Ti3S (space group #63) by DFT (PBEsol) -> volume of the conventional unit cell (16 atoms) 232.8 Å³
Sr2AuO4 (space group I4/mmm) by MS-PBEl -> unit cell volume 213.4 Å³, number of atoms in the cell 14, volume per atom 15.24 Å³
BaSrBiSbO6 (space group #146) by DFT (r2SCAN) -> cell volume V (hexagonal axes) 458.7 Å³, number of formula units Z 3
CoFe3In3SnO12 (space group #186) by r2SCAN+U -> volume of the conventional unit cell 474.4 Å³, number of atoms in the cell 40
HfMn2 (space group #194) by MACE-MPA-0 (machine-learned potential) -> volume of the unit cell (Z = 4) 170.4 Å³, volume per atom 14.20 Å³
CsKLi2ZrS4 (space group #3) by hybrid DFT (HSE06) -> unit cell volume 255.2 Å³, number of atoms in the cell 9
NaSrMgAg (space group #129) by DFT (PBEsol) -> cell volume (8 atoms) 239.4 Å³
CdSiP2 (space group I-42d) by DFT (PBE) -> volume of the conventional unit cell (Z = 4) 346.7 Å³
Mg4AuGa (space group #97) by AM05 -> conventional cell volume 238.3 Å³, number of atoms in the cell 12
Al3InGa4P6Sb2 (space group #6) by DFT (r2SCAN) -> cell volume V 367.9 Å³, number of atoms in the cell 16
InGa3N4 (space group #7) by GFN1-xTB (tight binding) -> unit cell volume 221.9 Å³, number of formula units Z 2
SrCoRhO4 (space group Pnma) by DFT (r2SCAN) -> unit-cell volume (Z = 4) 301.3 Å³, volume per atom 10.76 Å³
MnRh2Si (space group #225) by TPSS -> unit cell volume 209.9 Å³, number of formula units Z 4, volume per atom 13.12 Å³
Ta5MoN6 (space group #187) by PET-MAD-S 1.6 (machine-learned potential) -> unit cell volume 127.7 Å³, number of formula units Z 1
RbCuNiF6 (space group #216) by DFT (r2SCAN) -> volume of the unit cell (Z = 4) 475.6 Å³, volume per atom 13.21 Å³
RhPtAl2 (space group #123) by DFT (PBEsol) -> cell volume V 54.95 Å³, number of formula units Z 1, volume per atom 13.74 Å³